Computed values

When CsGeSbBr6 [P312] is calculated with r²SCAN+D3(BJ), the volume of the conventional unit cell (Z = 1) is 362.2 Å³ and the volume per atom is 40.25 Å³.
When Al2S2IBr [P1] is calculated with rVV10, the unit cell volume (6 atoms) is 170.0 Å³.
We ran r²SCAN+rVV10 on AgI [Cmcm] and found that its unit-cell volume is 228.0 Å³ and its number of formula units Z is 4.
When CaGaH5 [P21] is calculated with BLYP+D3(BJ), the cell volume is 140.9 Å³ and the number of atoms in the cell is 14.
We ran DFT-r2SCAN on Mo7B2C3 [C2/m] and found that its unit cell volume is 274.1 Å³ and its number of formula units Z is 2.
When Mg2AsH [I-42d] is calculated with DFT-r2SCAN, the conventional cell volume (16 atoms) is 307.7 Å³.
We ran HISS on SiGe5 [P-4m2] and found that its conventional cell volume is 263.5 Å³, its number of formula units Z is 2 and its volume per atom is 21.96 Å³.
We ran PET-OMAD-S (machine-learned potential) on Ga4P3N [Amm2] and found that its unit-cell volume is 283.0 Å³ and its number of formula units Z is 2.
We ran DFT-r2SCAN on CrIr3ZnGa [P4/nmm] and found that its unit cell volume is 163.9 Å³ and its number of atoms in the cell is 12.
When K8Hf4(O2)F22 [P-1] is calculated with r²SCAN+rVV10, the cell volume V (Z = 1) is 509.0 Å³.
We ran r²SCAN+rVV10 on AgVO3 [R3c] and found that its unit-cell volume (hexagonal axes, 30 atoms) is 329.7 Å³ and its volume per atom is 10.99 Å³.
When TiCrSn2O8 [Immm] is calculated with DFT-PBEsol, the unit cell volume (24 atoms) is 264.3 Å³.
We ran DFT-r2SCAN on LuAu2GaS4 [I-4] and found that its volume of the unit cell (16 atoms) is 368.2 Å³.
We ran PET-OMat-S (machine-learned potential) on MnCo [Pmma] and found that its cell volume V is 41.53 Å³, its number of atoms in the cell is 4 and its volume per atom is 10.38 Å³.
We ran DFT-r2SCAN on TaNb2Mo2Rh [I4mm] and found that its unit-cell volume (Z = 4) is 395.0 Å³.
When Cd5Pb3S7Te [Cm] is calculated with MACE-MPA-0 (machine-learned potential), the cell volume is 960.2 Å³ and the number of formula units Z is 2.
We ran PET-OMat-S (machine-learned potential) on Sr2GeAsSb [P-1] and found that its cell volume V (Z = 2) is 325.8 Å³ and its volume per atom is 32.58 Å³.
When BaY2Se4 [Pnma] is calculated with r²SCAN+rVV10, the unit cell volume is 803.9 Å³ and the number of formula units Z is 4.
When Sm3TaO7 [Amm2] is calculated with DFT-PBEsol, the unit-cell volume is 605.9 Å³, the number of atoms in the cell is 44 and the volume per atom is 13.77 Å³.
When NdNi2Sn2 [P4/nmm] is calculated with DFT-r2SCAN, the unit cell volume is 197.3 Å³ and the number of formula units Z is 2.
We ran PET-OMat-S (machine-learned potential) on Ga2AlBN4 [P-42m] and found that its unit cell volume (8 atoms) is 78.62 Å³.
When InSbGeS4 [R3m] is calculated with r²SCAN+rVV10, the unit cell volume (hexagonal axes, 21 atoms) is 466.2 Å³ and the volume per atom is 22.20 Å³.
We ran optB88-vdW on CsCl-type TiRu and found that its unit-cell volume is 29.33 Å³, its number of formula units Z is 1 and its volume per atom is 14.66 Å³.
When Pt10CdSbSi2 [I4/mmm] is calculated with HSEsol, the cell volume (Z = 2) is 432.4 Å³.